DFT results

* potassium ferrate(V) (space group I-42m): r²SCAN cell volume V 297.6 Å³, number of atoms in the cell 16
* AgGeSiP3 (space group Cm): HSE cell volume V 241.4 Å³, number of formula units Z 2
* NbTlLi6O6 (space group R-3m): r²SCAN cell volume V (hexagonal axes) 426.7 Å³, number of atoms in the cell 42
* AuSeO4 (space group I-4): GGA-PBEsol cell volume V 177.7 Å³, number of atoms in the cell 12